Simulation summary

According to DFT (r2SCAN), NiCo3Zr2 [No. 166] has a volume of 14.0 Å³ per atom.
At the DFT (r2SCAN) level, Ni7Nb2 [No. 12] shows a C11 of 411 GPa, a C12 of 166 GPa, a C13 of 130 GPa, a C22 of 391 GPa, a C23 of 159 GPa and a C33 of 415 GPa.
At the hybrid DFT (HSE06) level, AgPdSbSe3 [P212121] shows a calculated Eg of 1.03 eV.
According to PET-OMat-S (machine-learned potential), a neutral Cu-on-Sc antisite defect in Cu4ScP2 [No. 136] (28-atom supercell, elemental reference states) has a defect formation energy of 3.52 eV.
According to DFT (r2SCAN), Zn2Ir7La3 [No. 166] has a ⟨V_Bader⟩(La) of 19.2 Å^3, a ⟨V_Bader⟩(Ir) of 19.6 Å^3 and a ⟨V_Bader⟩(Zn) of 11.9 Å^3.
According to r2SCAN+rVV10, PuPbK2Br8 [No. 10] has an E_hull of 84 meV/atom, an E_coh per atom of 3.25 eV atom⁻¹, a density of 4.35 g cm⁻³ and a formation energy with SOC of -1.520 eV atom⁻¹.
At the r2SCAN+U shifted to the HSE06 gap level, Cr2Ca2O7 [No. 12] shows an index of refraction for b-polarized light (589 nm) of 2.11, a refractive index (589 nm, 24° from c) of 2.17 and a refractive index at 589 nm in a direction 12° from the a axis of 4.44.
At the r2SCAN shifted to the HSE06 gap level, Re4Sr7O19 [No. 12] shows a n(589 nm, E nearly ⊥ ac) of 0.46, a refractive index at 589 nm in a direction 3° from the a axis of 1.35 and a 589 nm index of refraction with vibration direction nearly normal to (001) of 0.68.
According to DFT-PBEsol, a (110) slab of Ir4Mg [No. 87] (film 12.9 angstroms in thickness) has a DOS within ~0.2 eV of EF of 0.838 states/eV per atom.
At the r2SCAN+U level, V3Ca2O8 [No. 12] shows a bulk elastic modulus of 132 GPa.
At the DFT (r2SCAN) level, BiRh8La3 [No. 160] shows a density of states at the Fermi energy including spin-orbit interaction of 0.62 per eV per atom.
According to DFT (r2SCAN), CrPtLi4O6 [No. 5] has a volume of 8.7 Å³ per atom.